crystal; theory; remark; result
Rh (001) on top of Ni2B (112); r2SCAN+rVV10; -; "interfacial cleavage energy 4.67 J/m²; W_ad (capped at 2γ_metal) 4.67 J/m²; equilibrium contact angle 59 °; interlayer distance at the interface 1.37 Å"
film of HoTl (111) on Cu (111); r2SCAN+rVV10; -; "work of separation (WoS) 2.33 J/m²; smallest cross-interface atomic separation 2.62 Å; contact potential -0.738 eV"
film of Y3Ge4 (001) on Zn (0001); r2SCAN+rVV10; -; "work of separation (WoS) 1.50 J/m²; smallest cross-interface atomic separation 2.45 Å; contact potential -1.33 eV"
film of ScPt3 (111) on ScRh3 (111); r2SCAN+rVV10; -; "work of separation (WoS) 4.63 J/m²; smallest cross-interface atomic separation 2.76 Å; contact potential 0.646 eV"
film of BaZrN2 (001) on GaGeTe (0001); r2SCAN+rVV10; -; "work of separation (WoS) 0.38 J/m²; smallest cross-interface atomic separation 3.63 Å; interface dipole potential -1.75 eV"
film of Ta (110) on ZrTe5 (010); r2SCAN+rVV10; -; "work of separation (WoS) 1.59 J/m²; smallest cross-interface atomic separation 2.69 Å; contact potential 0.508 eV"
film of c-BN (100) on TmOI (001); r2SCAN+rVV10; -; "work of separation (WoS) 0.25 J/m²; smallest cross-interface atomic separation 3.20 Å; interface dipole potential 0.29 eV"
film of K (100) on Ta5N6 (10-10); r2SCAN+rVV10; -; "work of separation (WoS) 1.31 J/m²; smallest cross-interface atomic separation 2.57 Å; contact potential -1.86 eV"
film of NiAl (110) on TiSe (10-10); r2SCAN+rVV10; -; "work of separation (WoS) 1.41 J/m²; smallest cross-interface atomic separation 2.35 Å; contact potential 0.93 eV"
film of YCu5 (10-10) on LaCuOSe (101); r2SCAN+rVV10; this method failed a lab check: work of separation; work of separation (WoS) 1.79 J/m²
film of MgPSe3 (0001) on monoclinic Ga2O3 (100); r2SCAN+rVV10; -; "work of separation (WoS) 0.366 J/m²; smallest cross-interface atomic separation 3.13 Å; interface dipole potential -0.406 eV"
film of MgAl2O4 (110) on RbO (001); r2SCAN+rVV10; -; "work of separation (WoS) 0.75 J/m²; smallest cross-interface atomic separation 1.82 Å; interface dipole potential 2.60 eV"